{"compound": "SrCa2Zn3", "space_group": "P4/mmm", "method": "vdW-DF3-opt2", "density of states within about 0.2 eV of the Fermi level [states/eV per atom]": 0.727}
{"compound": "Al1 Ni2", "space_group": "I4/mmm, #139", "method": "WC", "density of states within about 0.2 eV of the Fermi level [states/eV per atom]": 0.637, "mean Fermi velocity [10⁵ m/s]": 3.933}
{"compound": "Al5 Pt1 Rh4", "space_group": "P4/mmm, #123", "method": "N12", "density of states within about 0.2 eV of the Fermi level [states/eV per atom]": 0.275}
{"compound": "TiMnSb", "space_group": "P4/nmm", "system": "(001) surface, 18.1 Å film", "method": "r2SCAN+rVV10", "density of states within about 0.2 eV of the Fermi level [states/eV per atom]": 0.439}
{"compound": "PdCuSn", "space_group": "P4/nmm", "method": "DFT-PBEsol", "density of states within about 0.2 eV of the Fermi level [states/eV per atom]": 0.427}
{"compound": "L12 LaPd₃", "space_group": "Pm-3m, #221", "method": "LDA+SOC", "density of states within about 0.2 eV of the Fermi level [states/eV per atom]": 0.250, "mean Fermi velocity [10⁵ m/s]": 7.276}
{"compound": "Cu2ZnSnSe2Te2", "space_group": "C2", "method": "SG4", "density of states within about 0.2 eV of the Fermi level [states/eV per atom]": 0.077}
{"compound": "Au2 Bi2 In1", "space_group": "P6₃/mmc, #194", "method": "rSCAN", "density of states within about 0.2 eV of the Fermi level [states/eV per atom]": 0.347}